| Formula | Symmetry | Case | Functional | Remark | Result | experimental value |
|---|---|---|---|---|---|---|
| Al7P6Sb | Cm | +0.75% uniaxial strain along [010] | BEEF-vdW | - | calculated VBM–CBM gap 0.85 eV | - |
| BaSrAg2S2F2 | P4mm | - | r2SCAN meta-GGA | signs depend on the cell's orientation | ionic contribution to the electro-optic coefficient r33 -1.13 pm/V; ionic contribution to the electro-optic coefficient r13 0.68 pm/V; ionic contribution to the electro-optic coefficient r51 -0.97 pm/V | - |
| Tl2Co3Br8 | C2/m | - | r2SCAN+U+rVV10 | - | energy above hull (E_hull) 51 meV atom⁻¹; ρ_calc 5.28 g cm⁻³; formation energy per atom including spin-orbit coupling -0.684 eV per atom | - |
| SrAlH5 | Pbcm | valence-band holes | r2SCAN + SOC | - | maximum power factor per unit relaxation time (PF/τ) at 300 K 25 ×10¹⁰ W/(m K² s); maximum power factor per unit relaxation time (PF/τ) at 600 K 49 ×10¹⁰ W/(m K² s); maximum power factor per unit relaxation time (PF/τ) at 900 K 62 ×10¹⁰ W/(m K² s) | - |
| CaRuGa5 | P4/mmm | - | r2SCAN meta-GGA | - | calcium 3d density of states at the Fermi energy per eV per calcium atom 0.36; ruthenium 4d density of states at the Fermi energy per eV per ruthenium atom 0.83; gallium 4s density of states at the Fermi energy per eV per gallium atom 0.057; gallium 4p density of states at the Fermi energy per eV per gallium atom 0.28 | - |
| bismuth tungstate | C2/m | valence-band holes | HSE06 + SOC | - | Seebeck coefficient at 300 K and a carrier concentration of 1e+18 cm⁻³ 682 μV K⁻¹; Seebeck coefficient at 300 K and a carrier concentration of 1e+19 cm⁻³ 483 μV K⁻¹; Seebeck coefficient at 300 K and a carrier concentration of 1e+20 cm⁻³ 284 μV K⁻¹; Seebeck coefficient at 300 K and a carrier concentration of 1e+21 cm⁻³ 86 μV K⁻¹ | - |
| tin disulfide | R-3m | - | r2SCAN+rVV10 | - | shear modulus G 22.6 GPa; Young's modulus 55.8 GPa; lateral contraction ratio ν 0.24; ρ_calc 4.37 g cm⁻³; bulk modulus B 24.6 GPa; universal elastic anisotropy (AU) 5.4 | SnS2 (berndtite, P-3m1): density 4.5 g/cm³ (synthetic), bulk modulus 29 GPa (single crystal, isothermal, linear P-V fit to 5 GPa, static compression) |
| Al3BP3Sb | P3m1 | at 2 GPa | r2SCAN meta-GGA | doubtful: the k-mesh, or the interpolation on it, may be too coarse; without LO-TO splitting | top zone-centre optical mode 558 cm-1 | - |
| ZnMn2GaO6 | P1 | - | r2SCAN+U | - | elastic tensor component C11 358 GPa; elastic tensor component C12 167 GPa; elastic tensor component C13 136 GPa; elastic tensor component C22 335 GPa; elastic tensor component C23 121 GPa; elastic tensor component C33 301 GPa | - |
| CdC2O2N2H6I2 | P-1 | - | r2SCAN+rVV10 shifted to the HSE06 gap | - | refractive index (589 nm, 34° from c) 1.82; refractive index (589 nm, 56° from c) 1.85; RI at 589 nm (vibration direction 43° from b) 1.94 | - |
| V5S8 | C2/m | - | r2SCAN meta-GGA | - | DOS effective mass md* of the conduction band 7.2 mₑ; Nc at 300 K 4.9e+20 cm⁻³; CB1–CB2 separation within the CBM spin channel 0.00 eV; mh 1.2 mₑ; density-of-states mass md* for holes 1.8 mₑ; effective density of states for holes at T = 300 K 6.1e+19 cm⁻³ | - |
| NaU3O5S3 | P-62m | - | r2SCAN shifted to the HSE06 gap | - | ordinary refractive index at 589 nm 3.96; real part of the refractive index for E ∥ c at 589 nm 2.40 | - |
| Sb4Te3Se3 | Cm | - | GW (G₀W₀@HSE06) | - | calculated smallest valence-to-conduction band separation at the same k-point 0.36 eV; VBM quasiparticle weight Z 0.76; Z_CBM 0.77 | - |
| LaAu2Ge2 | P4/nmm | - | r2SCAN meta-GGA | - | N(EF) 0.30 per eV per atom | - |
| orthorhombic Li2NiO2 | - | valence-band holes | HSE06 + SOC | - | Seebeck coefficient at 300 K and a carrier concentration of 1e+18 cm⁻³ 727 μV K⁻¹; Seebeck coefficient at 300 K and a carrier concentration of 1e+19 cm⁻³ 528 μV K⁻¹; Seebeck coefficient at 300 K and a carrier concentration of 1e+20 cm⁻³ 333 μV K⁻¹; Seebeck coefficient at 300 K and a carrier concentration of 1e+21 cm⁻³ 160 μV K⁻¹ | - |
| Rb4Ce3YSe8 | R-3m | - | r2SCAN+rVV10 | - | magnetisation μ0M 0.023 T | - |
| LuZnF5 | C2/c | - | r2SCAN meta-GGA | - | bulk modulus B0 102 GPa | - |
| Mg2Mo3O8 | P6_3mc | - | r2SCAN+U shifted to the HSE06 gap | - | ordinary refractive index at 589 nm 2.92; real part of the refractive index for E ∥ c at 589 nm 2.21 | - |
| Hf3Co2Ir | Cmmm | - | r2SCAN meta-GGA | - | average volume per atom 16.5 A^3/atom | - |
| UI2Br2 | C2/c | - | r2SCAN+rVV10 | - | U 6d orbital occupancy per atom 2.3; U 5f orbital occupancy per atom 2.9; band center ε_5f − E_VBM of occupied U states -0.68 eV; I 5p orbital occupancy per atom 5.1; band center ε_5p − E_VBM of occupied I states -1.50 eV; Br 4p orbital occupancy per atom 5.2 | - |
| Ba5P9 | Fdd2 | (100) surface, ending in P over P, P and P | r2SCAN+rVV10 | - | E_vac − EF 4.17 eV | - |
| BaPtWO6 | P312 | - | G0W0+BSE | - | first bright exciton energy EX 3.161 eV; RI at 589 nm (incl. excitons) 2.281 | - |
| Tl2PtNp3O12 | R-3m | - | r2SCAN shifted to the HSE06 gap | - | calculated absorption onset energy minus bandgap 0.38 eV; direct absorption edge (α = 10 μm⁻¹) 3.56 eV; direct contribution to the absorption coefficient at 589 nm 0.00 per μm; maximum theoretical PV efficiency for a 0.5-micrometer-thick absorber (direct absorption only) 4.8 % | - |
| ErZrSbO5 | Pcca | - | r2SCAN+rVV10 | - | ρ_calc 7.26 g cm⁻³; signed distance to the hull of all other phases (positive above) 55 meV atom⁻¹ | - |